Crystal; Symmetry; Functional; Result
La4RuAl; C2/c; DFT-r2SCAN; "hull distance 68 meV atom⁻¹; cohesive energy of the solid 4.54 eV atom⁻¹; DOS at the Fermi level 1.11 per eV per atom; band-structure Sommerfeld coefficient γ_band 15.78 mJ/(mol K²); crystallographic density Dx 6.24 g/cm3"
monoclinic ordered La₄Sb₁.₅As₁.₅; C2; r2SCAN+rVV10; "hull distance 42 meV atom⁻¹; cohesive energy of the solid 5.10 eV atom⁻¹; DOS at the Fermi level 0.96 per eV per atom; band-structure Sommerfeld coefficient γ_band 15.82 mJ/(mol K²); crystallographic density Dx 6.71 g/cm3; energy of formation including the spin-orbit interaction -1.432 eV atom⁻¹"
YMo2Fe5Co5; P-1; DFT-r2SCAN; "hull distance 181 meV atom⁻¹; cohesive energy of the solid 4.78 eV atom⁻¹; DOS at the Fermi level 0.82 per eV per atom; band-structure Sommerfeld coefficient γ_band 25.1 mJ/(mol K²); crystallographic density Dx 8.23 g/cm3"
CeNp3S4; Cmmm; DFT-r2SCAN; "hull distance 2 meV atom⁻¹; cohesive energy of the solid 5.74 eV atom⁻¹; DOS at the Fermi level 0.58 per eV per atom; band-structure Sommerfeld coefficient γ_band 10.88 mJ/(mol K²); crystallographic density Dx 8.86 g/cm3; energy of formation including the spin-orbit interaction -2.066 eV atom⁻¹"
rhombohedral Hf₂Fe₃Co; R-3m; DFT-r2SCAN; "hull distance 23 meV atom⁻¹; cohesive energy of the solid 5.50 eV atom⁻¹; DOS at the Fermi level 0.53 per eV per atom; band-structure Sommerfeld coefficient γ_band 7.50 mJ/(mol K²); crystallographic density Dx 11.26 g/cm3; energy of formation including the spin-orbit interaction -0.268 eV atom⁻¹"
monoclinic Ca₂Rh; C2/m; DFT-r2SCAN; "hull distance 35 meV atom⁻¹; cohesive energy of the solid 3.51 eV atom⁻¹; DOS at the Fermi level 0.48 per eV per atom; band-structure Sommerfeld coefficient γ_band 3.36 mJ/(mol K²); crystallographic density Dx 3.79 g/cm3"
cubic Sc₂CoCu; Fm-3m; DFT-r2SCAN; "hull distance 40 meV atom⁻¹; cohesive energy of the solid 4.42 eV atom⁻¹; DOS at the Fermi level 0.53 per eV per atom; band-structure Sommerfeld coefficient γ_band 4.96 mJ/(mol K²); crystallographic density Dx 5.40 g/cm3"
tetragonal Pd₇InSi₂; I4/mmm; DFT-r2SCAN; "hull distance 1 meV atom⁻¹; cohesive energy of the solid 4.68 eV atom⁻¹; DOS at the Fermi level 0.29 per eV per atom; band-structure Sommerfeld coefficient γ_band 6.8 mJ/(mol K²); crystallographic density Dx 9.79 g/cm3"
tetragonal Np₂Rh₂In; P4/mbm; DFT-r2SCAN; "hull distance 0.0 meV atom⁻¹; cohesive energy of the solid 5.09 eV atom⁻¹; DOS at the Fermi level 0.76 per eV per atom; band-structure Sommerfeld coefficient γ_band 9.00 mJ/(mol K²); crystallographic density Dx 12.32 g/cm3; energy of formation including the spin-orbit interaction -0.667 eV atom⁻¹"
hexagonal FeV₃S₆; P6₃22; DFT-r2SCAN; "hull distance 59 meV atom⁻¹; cohesive energy of the solid 4.65 eV atom⁻¹; DOS at the Fermi level 0.41 per eV per atom; band-structure Sommerfeld coefficient γ_band 9.8 mJ/(mol K²); crystallographic density Dx 4.10 g/cm3"
orthorhombic Nb₂PdSn; Immm; DFT-r2SCAN; "hull distance 15 meV atom⁻¹; cohesive energy of the solid 5.37 eV atom⁻¹; DOS at the Fermi level 0.72 per eV per atom; band-structure Sommerfeld coefficient γ_band 6.80 mJ/(mol K²); crystallographic density Dx 9.67 g/cm3; energy of formation including the spin-orbit interaction -0.315 eV atom⁻¹"
Ag4Sn3Se8; R-3m; r2SCAN+rVV10; "hull distance 27 meV atom⁻¹; cohesive energy of the solid 3.27 eV atom⁻¹; DOS at the Fermi level 0.21 per eV per atom; band-structure Sommerfeld coefficient γ_band 7.7 mJ/(mol K²); crystallographic density Dx 6.41 g/cm3; energy of formation including the spin-orbit interaction -0.286 eV atom⁻¹"
monoclinic MgIn₂Ga₃; C2/c; DFT-r2SCAN; "hull distance 110 meV atom⁻¹; cohesive energy of the solid 2.47 eV atom⁻¹; DOS at the Fermi level 0.37 per eV per atom; band-structure Sommerfeld coefficient γ_band 5.22 mJ/(mol K²); crystallographic density Dx 6.03 g/cm3"
α-VIr; Cmmm; DFT-r2SCAN; "hull distance 0.0 meV atom⁻¹; cohesive energy of the solid 6.50 eV atom⁻¹; DOS at the Fermi level 0.40 per eV per atom; band-structure Sommerfeld coefficient γ_band 1.90 mJ/(mol K²); crystallographic density Dx 14.86 g/cm3; energy of formation including the spin-orbit interaction -0.601 eV atom⁻¹"
triclinic Pd₂PtSn₈; P-1; DFT-r2SCAN; "hull distance 114 meV atom⁻¹; cohesive energy of the solid 3.82 eV atom⁻¹; DOS at the Fermi level 0.47 per eV per atom; band-structure Sommerfeld coefficient γ_band 12.2 mJ/(mol K²); crystallographic density Dx 8.26 g/cm3; energy of formation including the spin-orbit interaction -0.182 eV atom⁻¹"
monoclinic Ca₃In₃Al; C2/m; DFT-r2SCAN; "hull distance 44 meV atom⁻¹; cohesive energy of the solid 2.93 eV atom⁻¹; DOS at the Fermi level 0.52 per eV per atom; band-structure Sommerfeld coefficient γ_band 8.61 mJ/(mol K²); crystallographic density Dx 4.10 g/cm3"